Formula, Symmetry, System, Theory, Remark, Result
Al4VO7, Cmcm, at 300 K, r2SCAN+U, -, lattice thermal conductivity along the a axis 15 W m⁻¹ K⁻¹; b-axis lattice thermal conductivity 15 W m⁻¹ K⁻¹; lattice thermal conductivity along the c axis 20 W m⁻¹ K⁻¹
Ca2LuRuO6, P2_1/c, at 300 K, r2SCAN, -, lattice thermal conductivity κL 4.0 W m⁻¹ K⁻¹; lattice thermal conductivity κl in the absence of isotopic disorder 4.0 W m⁻¹ K⁻¹; lattice thermal conductivity including grain-boundary scattering (100 nm grains) 2.8 W m⁻¹ K⁻¹; thermal diffusivity α (lattice only) 1.5 mm²/s; constant-volume heat capacity 2.66 MJ/(m³ K); heat-capacity-weighted mean anharmonic linewidth relative to frequency (%) 2.2
BaGa2B2O7, Cmcm, at 600 K, r2SCAN, -, lattice thermal conductivity κL 2.1 W m⁻¹ K⁻¹; lattice thermal conductivity κl in the absence of isotopic disorder 2.1 W m⁻¹ K⁻¹; lattice thermal conductivity including grain-boundary scattering (100 nm grains) 1.8 W m⁻¹ K⁻¹; thermal diffusivity α (lattice only) 0.73 mm²/s; constant-volume heat capacity 2.87 MJ/(m³ K); heat-capacity-weighted mean anharmonic linewidth relative to frequency (%) 5.9
ZnIn2TeSe3, P1, at 600 K, r2SCAN+rVV10, -, lattice thermal conductivity κL 2.2 W m⁻¹ K⁻¹; lattice thermal conductivity κl in the absence of isotopic disorder 2.2 W m⁻¹ K⁻¹; lattice thermal conductivity including grain-boundary scattering (100 nm grains) 1.5 W m⁻¹ K⁻¹; thermal diffusivity α (lattice only) 1.5 mm²/s; constant-volume heat capacity 1.44 MJ/(m³ K); heat-capacity-weighted mean anharmonic linewidth relative to frequency (%) 2.5
Cu2CoSnS4, I-42m, at 600 K, r2SCAN, -, lattice thermal conductivity κL 4.4 W m⁻¹ K⁻¹; lattice thermal conductivity κl in the absence of isotopic disorder 4.4 W m⁻¹ K⁻¹; lattice thermal conductivity including grain-boundary scattering (100 nm grains) 2.5 W m⁻¹ K⁻¹; thermal diffusivity α (lattice only) 2.1 mm²/s; constant-volume heat capacity 2.08 MJ/(m³ K); heat-capacity-weighted mean anharmonic linewidth relative to frequency (%) 4.3
HfNBr, Pmmn, at 600 K, r2SCAN+rVV10, -, lattice thermal conductivity along the a axis 6.7 W m⁻¹ K⁻¹; b-axis lattice thermal conductivity 5.7 W m⁻¹ K⁻¹; lattice thermal conductivity along the c axis 0.45 W m⁻¹ K⁻¹
Li2O, Fm-3m, at 600 K, r2SCAN, -, lattice thermal conductivity κL 10 W m⁻¹ K⁻¹; lattice thermal conductivity κl in the absence of isotopic disorder 10 W m⁻¹ K⁻¹; lattice thermal conductivity including grain-boundary scattering (100 nm grains) 9.1 W m⁻¹ K⁻¹; thermal diffusivity α (lattice only) 2.1 mm²/s; constant-volume heat capacity 4.70 MJ/(m³ K); heat-capacity-weighted mean anharmonic linewidth relative to frequency (%) 5.3
α2-Ti3Al, -, at 600 K, r2SCAN, "metallic, and in good metals electrons carry most of the heat; by r2SCAN, their part is 14 W/(m K) at 300 K; the lattice part leaves out scattering by electrons, so may be too high", lattice thermal conductivity κL 8.5 W m⁻¹ K⁻¹; lattice thermal conductivity κl in the absence of isotopic disorder 8.8 W m⁻¹ K⁻¹; lattice thermal conductivity including grain-boundary scattering (100 nm grains) 6.8 W m⁻¹ K⁻¹; thermal diffusivity α (lattice only) 3.5 mm²/s; constant-volume heat capacity 2.43 MJ/(m³ K); heat-capacity-weighted mean anharmonic linewidth relative to frequency (%) 1.3
Ga7BN8, Cm, at 600 K, r2SCAN, -, lattice thermal conductivity along the a axis 18 W m⁻¹ K⁻¹; b-axis lattice thermal conductivity 19 W m⁻¹ K⁻¹; lattice thermal conductivity along the c axis 18 W m⁻¹ K⁻¹
Rb2MnU3O11, R-3c, at 600 K, r2SCAN+U, -, lattice thermal conductivity κL 1.4 W m⁻¹ K⁻¹; lattice thermal conductivity κl in the absence of isotopic disorder 1.4 W m⁻¹ K⁻¹; lattice thermal conductivity including grain-boundary scattering (100 nm grains) 1.3 W m⁻¹ K⁻¹; thermal diffusivity α (lattice only) 0.55 mm²/s; constant-volume heat capacity 2.60 MJ/(m³ K); heat-capacity-weighted mean anharmonic linewidth relative to frequency (%) 6.4
double perovskite Gd2ZnTiO6, -, at 300 K, r2SCAN, -, lattice thermal conductivity along the a axis 3.7 W m⁻¹ K⁻¹; b-axis lattice thermal conductivity 3.3 W m⁻¹ K⁻¹; lattice thermal conductivity along the c axis 3.7 W m⁻¹ K⁻¹
Ba2CrNbO6, P63/mmc, at 300 K, r2SCAN+U, -, lattice thermal conductivity κL 5.1 W m⁻¹ K⁻¹; lattice thermal conductivity κl in the absence of isotopic disorder 5.2 W m⁻¹ K⁻¹; lattice thermal conductivity including grain-boundary scattering (100 nm grains) 3.3 W m⁻¹ K⁻¹; thermal diffusivity α (lattice only) 2.1 mm²/s; constant-volume heat capacity 2.46 MJ/(m³ K); heat-capacity-weighted mean anharmonic linewidth relative to frequency (%) 1.6
Cd3AsI2Br, Pm, at 300 K, r2SCAN+rVV10, -, lattice thermal conductivity along the a axis 0.43 W m⁻¹ K⁻¹; b-axis lattice thermal conductivity 0.55 W m⁻¹ K⁻¹; lattice thermal conductivity along the c axis 0.31 W m⁻¹ K⁻¹
CaZnGe2O6, C2/c, at 300 K, r2SCAN, -, lattice thermal conductivity along the a axis 5.0 W m⁻¹ K⁻¹; b-axis lattice thermal conductivity 5.6 W m⁻¹ K⁻¹; lattice thermal conductivity along the c axis 7.1 W m⁻¹ K⁻¹
Ba3ZnRu2O9, P6_3/mmc, at 600 K, r2SCAN, -, lattice thermal conductivity κL 1.7 W m⁻¹ K⁻¹; lattice thermal conductivity κl in the absence of isotopic disorder 1.7 W m⁻¹ K⁻¹; lattice thermal conductivity including grain-boundary scattering (100 nm grains) 1.5 W m⁻¹ K⁻¹; thermal diffusivity α (lattice only) 0.59 mm²/s; constant-volume heat capacity 2.86 MJ/(m³ K); heat-capacity-weighted mean anharmonic linewidth relative to frequency (%) 5.3
SrNi2F8, C2, at 600 K, r2SCAN+U, -, lattice thermal conductivity along the a axis 1.0 W m⁻¹ K⁻¹; b-axis lattice thermal conductivity 1.3 W m⁻¹ K⁻¹; lattice thermal conductivity along the c axis 1.6 W m⁻¹ K⁻¹
double perovskite Cs2AgAuCl6, I4/mmm, at 300 K, r2SCAN+rVV10, -, lattice thermal conductivity κL 0.52 W m⁻¹ K⁻¹; lattice thermal conductivity κl in the absence of isotopic disorder 0.52 W m⁻¹ K⁻¹; lattice thermal conductivity including grain-boundary scattering (100 nm grains) 0.46 W m⁻¹ K⁻¹; thermal diffusivity α (lattice only) 0.37 mm²/s; constant-volume heat capacity 1.40 MJ/(m³ K); heat-capacity-weighted mean anharmonic linewidth relative to frequency (%) 7.9
SrCaMgSbP, Cmc2_1, at 300 K, r2SCAN+rVV10, -, lattice thermal conductivity κL 3.1 W m⁻¹ K⁻¹; lattice thermal conductivity κl in the absence of isotopic disorder 3.1 W m⁻¹ K⁻¹; lattice thermal conductivity including grain-boundary scattering (100 nm grains) 2.0 W m⁻¹ K⁻¹; thermal diffusivity α (lattice only) 2.3 mm²/s; constant-volume heat capacity 1.37 MJ/(m³ K); heat-capacity-weighted mean anharmonic linewidth relative to frequency (%) 1.3
BaSi(BO3)2, R-3, at 600 K, r2SCAN, -, lattice thermal conductivity along the a axis 5.3 W m⁻¹ K⁻¹; b-axis lattice thermal conductivity 5.3 W m⁻¹ K⁻¹; lattice thermal conductivity along the c axis 1.6 W m⁻¹ K⁻¹
Sr2FeO3Br, P4/nmm, at 300 K, r2SCAN+U+rVV10, -, lattice thermal conductivity κL 4.0 W m⁻¹ K⁻¹; lattice thermal conductivity κl in the absence of isotopic disorder 4.0 W m⁻¹ K⁻¹; lattice thermal conductivity including grain-boundary scattering (100 nm grains) 3.1 W m⁻¹ K⁻¹; thermal diffusivity α (lattice only) 1.9 mm²/s; constant-volume heat capacity 2.14 MJ/(m³ K); heat-capacity-weighted mean anharmonic linewidth relative to frequency (%) 2.7
Cu2CrS4, I-42m, at 300 K, r2SCAN+rVV10, -, lattice thermal conductivity along the a axis 12 W m⁻¹ K⁻¹; b-axis lattice thermal conductivity 12 W m⁻¹ K⁻¹; lattice thermal conductivity along the c axis 2.0 W m⁻¹ K⁻¹
BiCuO2, P2_1/m, at 300 K, r2SCAN+rVV10, -, lattice thermal conductivity along the a axis 5.9 W m⁻¹ K⁻¹; b-axis lattice thermal conductivity 6.8 W m⁻¹ K⁻¹; lattice thermal conductivity along the c axis 4.1 W m⁻¹ K⁻¹
Rb2PdTe2, Immm, at 300 K, r2SCAN+rVV10, -, lattice thermal conductivity κL 1.7 W m⁻¹ K⁻¹; lattice thermal conductivity κl in the absence of isotopic disorder 1.7 W m⁻¹ K⁻¹; lattice thermal conductivity including grain-boundary scattering (100 nm grains) 1.3 W m⁻¹ K⁻¹; thermal diffusivity α (lattice only) 1.5 mm²/s; constant-volume heat capacity 1.17 MJ/(m³ K); heat-capacity-weighted mean anharmonic linewidth relative to frequency (%) 2.7
Ca2WO5, C2, at 300 K, r2SCAN, -, lattice thermal conductivity along the a axis 5.8 W m⁻¹ K⁻¹; b-axis lattice thermal conductivity 4.2 W m⁻¹ K⁻¹; lattice thermal conductivity along the c axis 6.0 W m⁻¹ K⁻¹
Rb2MnP2S6, P2_1/c, at 300 K, r2SCAN+rVV10, -, lattice thermal conductivity κL 0.61 W m⁻¹ K⁻¹; lattice thermal conductivity κl in the absence of isotopic disorder 0.62 W m⁻¹ K⁻¹; lattice thermal conductivity including grain-boundary scattering (100 nm grains) 0.55 W m⁻¹ K⁻¹; thermal diffusivity α (lattice only) 0.43 mm²/s; constant-volume heat capacity 1.44 MJ/(m³ K); heat-capacity-weighted mean anharmonic linewidth relative to frequency (%) 6.0
beta-LiFePO4, -, at 600 K, r2SCAN+U, -, lattice thermal conductivity along the a axis 3.3 W m⁻¹ K⁻¹; b-axis lattice thermal conductivity 3.5 W m⁻¹ K⁻¹; lattice thermal conductivity along the c axis 3.5 W m⁻¹ K⁻¹
YSc5N6, C2/m, at 300 K, r2SCAN, -, lattice thermal conductivity along the a axis 14 W m⁻¹ K⁻¹; b-axis lattice thermal conductivity 14 W m⁻¹ K⁻¹; lattice thermal conductivity along the c axis 15 W m⁻¹ K⁻¹
Na3RhCl6, P-31c, at 300 K, r2SCAN, -, lattice thermal conductivity κL 0.95 W m⁻¹ K⁻¹; lattice thermal conductivity κl in the absence of isotopic disorder 0.95 W m⁻¹ K⁻¹; lattice thermal conductivity including grain-boundary scattering (100 nm grains) 0.79 W m⁻¹ K⁻¹; thermal diffusivity α (lattice only) 0.59 mm²/s; constant-volume heat capacity 1.61 MJ/(m³ K); heat-capacity-weighted mean anharmonic linewidth relative to frequency (%) 5.5
BaMn3(P2O7)2, P2_1/c, at 600 K, r2SCAN+U, -, lattice thermal conductivity along the a axis 1.5 W m⁻¹ K⁻¹; b-axis lattice thermal conductivity 1.2 W m⁻¹ K⁻¹; lattice thermal conductivity along the c axis 1.5 W m⁻¹ K⁻¹
ZnIn2Te2Se2, P1, at 600 K, r2SCAN+rVV10, -, lattice thermal conductivity κL 2.0 W m⁻¹ K⁻¹; lattice thermal conductivity κl in the absence of isotopic disorder 2.0 W m⁻¹ K⁻¹; lattice thermal conductivity including grain-boundary scattering (100 nm grains) 1.4 W m⁻¹ K⁻¹; thermal diffusivity α (lattice only) 1.5 mm²/s; constant-volume heat capacity 1.36 MJ/(m³ K); heat-capacity-weighted mean anharmonic linewidth relative to frequency (%) 2.7
LiEuO2, Pnma, at 300 K, r2SCAN, -, lattice thermal conductivity κL 3.3 W m⁻¹ K⁻¹; lattice thermal conductivity κl in the absence of isotopic disorder 3.3 W m⁻¹ K⁻¹; lattice thermal conductivity including grain-boundary scattering (100 nm grains) 2.4 W m⁻¹ K⁻¹; thermal diffusivity α (lattice only) 1.3 mm²/s; constant-volume heat capacity 2.59 MJ/(m³ K); heat-capacity-weighted mean anharmonic linewidth relative to frequency (%) 7.2
Ni5O6, C2/m, at 600 K, r2SCAN+U, -, lattice thermal conductivity κL 5.6 W m⁻¹ K⁻¹; lattice thermal conductivity κl in the absence of isotopic disorder 5.6 W m⁻¹ K⁻¹; lattice thermal conductivity including grain-boundary scattering (100 nm grains) 4.3 W m⁻¹ K⁻¹; thermal diffusivity α (lattice only) 1.4 mm²/s; constant-volume heat capacity 4.03 MJ/(m³ K); heat-capacity-weighted mean anharmonic linewidth relative to frequency (%) 3.5